At the revTPSS level, LiBeZrAu intermetallic in F4̄3m shows a mean electron mass of 0.83 m_e.
At the r²SCAN level, Lu₂O₃ (lutetium oxide) in R3̄c shows a mean electron mass of 0.42 m_e.
According to r²SCAN, SrCa3S4 in P4/mmm (remark: doubtful) has a mean electron mass of 0.42 m_e.
At the r²SCAN level, Cu1 F2 O2 Sr2 in I4/mmm shows a mean electron mass of 1.10 m_e.
According to r2SCAN+rVV10, C18H18Cl2O in P-1 has a mean electron mass of 3.50 m_e.
At the r²SCAN level, Cs2Be3Se4 in Ibam shows a mean electron mass of 0.48 m_e.
At the r2SCAN+U level, RbCoInF₆ (rubidium cobalt indium fluoride) in C2/c shows a mean electron mass of 0.62 m_e.
According to r2SCAN+D3(BJ), In2 S1 Se1 in P2₁/m has a mean electron mass of 0.15 m_e.
According to r2SCAN+rVV10, without spin-orbit coupling, over all directions, InAlS₃ (indium aluminum sulfide) in P6₁ has a mean electron mass of 0.76 m_e.
At the r2SCAN+rVV10 level, Ba3 P4 Si2 in C2/c shows a mean electron mass of 0.39 m_e.
According to r2SCAN+rVV10, RbKRuCl₆ (rubidium potassium ruthenium chloride) in P312 has a mean electron mass of 24.00 m_e.
At the r²SCAN level, MgMnPa₂O₈ (magnesium manganese protactinium oxide) in C2 shows a mean electron mass of 4.60 m_e.
At the rVV10 level, Al1 F1 N1 in C2/m (remark: doubtful) shows a mean electron mass of 0.67 m_e.
According to r2SCAN+D3(BJ), MgThI6 in P-31m has a mean electron mass of 1.13 m_e.
According to r2SCAN+rVV10, ScPSe2S2 in P-1 has a mean electron mass of 1.10 m_e.
According to r2SCAN+U+rVV10, LiTi3Cl8 in Cm has a mean electron mass of 2.20 m_e.
At the GGA-PBEsol level, CaZnCdSO6 in R3 shows a mean electron mass of 0.32 m_e.
At the r²SCAN level, Cu1 Hg1 O6 Se2 in P2₁/c shows a mean electron mass of 42.00 m_e.
According to AK13, Cd1 Hg2 S2 Se1 in C2 has a mean electron mass of 0.42 m_e.
At the r2SCAN+rVV10 level, Cs₄LaCe₃S₈ (cesium lanthanum cerium sulfide) in R3̄m shows a mean electron mass of 0.72 m_e.
According to r2SCAN+U, Mn2 Na2 O7 Si2 in P2₁/c has a mean electron mass of 0.47 m_e.
At the r²SCAN level, Cd1 S4 Te2 Zn5 in P3m1 shows a mean electron mass of 0.17 m_e.
According to r²SCAN, CaLa₂ZrO₆ (calcium lanthanum zirconium oxide) in R3̄ (remark: doubtful) has a mean electron mass of 3.51 m_e.
At the r²SCAN level, CdGaAlS₄ (cadmium gallium aluminum sulfide) in I4̄ shows a mean electron mass of 0.28 m_e.
At the LDA level, Ba1 Ca1 O6 Sc1 Ta1 in F4̄3m shows a mean electron mass of 0.52 m_e.
At the r2SCAN+rVV10 level, C₃₈H₈F₂₀Mo₂N₂O₈ in P1̄ shows a mean electron mass of 30.00 m_e.
At the r²SCAN level, NiPt₂S₄ (nickel platinum sulfide) in Fd3̄m shows a mean electron mass of 0.41 m_e.
According to r²SCAN, PtAuF₆ (platinum gold fluoride) in C2/c has a mean electron mass of 18.00 m_e.
According to r²SCAN, S3 Se2 Zn5 in Cm has a mean electron mass of 0.16 m_e.
According to r2SCAN+rVV10, Cs4HF3 in Pm-3m has a mean electron mass of 0.64 m_e.
At the HSE12s level, AcLaTl2Se2S2 in P2/m (remark: doubtful) shows a mean electron mass of 0.96 m_e.
According to r²SCAN, Ca5Ti2N6 in P-1 has a mean electron mass of 0.81 m_e.